With r2SCAN meta-GGA, we obtain for AgCuS in Pnma a total magnetic moment per formula unit of 0.00 μB.
Calculations on MnPt in P4/mmm with rSCAN yield a total magnetic moment per formula unit of 0.00 μB.
Calculations on KO3Pa in Pm-3m with r2SCAN meta-GGA yield a total magnetic moment per formula unit of 0.00 μB.
With r2SCAN+rVV10, we obtain for AlAs8In7 in F-43m a total magnetic moment per formula unit of 0.00 μB.
With r2SCAN meta-GGA, we obtain for LiO3Rh in R3c a total magnetic moment per formula unit of 1.99 μB.
Calculations on AgCl2Li in Fd-3m with r2SCAN+rVV10 yield a total magnetic moment per formula unit of 0.00 μB.
With r2SCAN meta-GGA, we obtain for B6Be13 in C2/m a total magnetic moment per formula unit of 0.00 μB.
With HSE06+D3, we obtain for AgGaTe2 in I-42d a total magnetic moment per formula unit of 0.00 μB.
With r2SCANh, we obtain for Lu15AgBi16O48 in P1 a total magnetic moment per formula unit of 0.00 μB.
Calculations on Sc3Ga3Al2O12 in Ia-3d with DFT (PBEsol) yield a total magnetic moment per formula unit of 0.00 μB.
Calculations on CaF6Sn in Fm-3m with HSE06 hybrid DFT yield a total magnetic moment per formula unit of 0.00 μB.
With AM05, we obtain for FeRhZr2 in P4/mmm (remark: other calculations of this phase find no net moment) a total magnetic moment per formula unit of 0.73 μB.
With r2SCAN meta-GGA, we obtain for LiNbO5Te in P2_1 a total magnetic moment per formula unit of 0.00 μB.
With r2SCAN+rVV10, we obtain for BiKS4Th in Cmc2_1 a total magnetic moment per formula unit of 0.00 μB.
With r2SCAN meta-GGA, we obtain for CsRbO in P2/m a total magnetic moment per formula unit of 0.00 μB.
With r2SCAN meta-GGA, we obtain for CuLaO5SrTl in Aem2 a total magnetic moment per formula unit of 0.00 μB.
Calculations on Co2FeGa4 in I4/mmm with DFT (PBEsol) yield a total magnetic moment per formula unit of 0.00 μB.
Calculations on Al3Fe4 in I4/mmm with r2SCAN+rVV10 (remark: other calculations of this phase find no net moment) yield a total magnetic moment per formula unit of 9.28 μB.
Calculations on O6Ta3Ti in R-3 with r2SCAN+U+rVV10 yield a total magnetic moment per formula unit of 0.00 μB.
With HSE06 hybrid DFT, we obtain for BeO4Ta2 in P6_3/mmc a total magnetic moment per formula unit of 0.00 μB.
Calculations on AlAu2Mg in Fm-3m with r2SCAN meta-GGA yield a total magnetic moment per formula unit of 0.00 μB.
Calculations on LaRhSr in Pnma with DFT (PBE) yield a total magnetic moment per formula unit of 0.00 μB.
With optB86b-vdW, we obtain for Cr2Fe5Pd3 in P2/m (remark: doubtful; another spin order may be lower) a total magnetic moment per formula unit of 8.50 μB.
With r2SCAN meta-GGA, we obtain for Al4Si3O12 in I4122 a total magnetic moment per formula unit of 0.00 μB.